Crystal; Space group; Method; Mean Bader effective charge QB of Ag [e]; Mean Bader effective charge QB of Ba [e]; Mean Bader effective charge QB of Au [e]; Mean Bader effective charge QB of Ge [e]; Mean Bader effective charge QB of S [e]
monoclinic BaAgAuGeS₄; No. 5; r2SCAN+rVV10; 0.39; 1.54; 0.09; 1.41; -0.86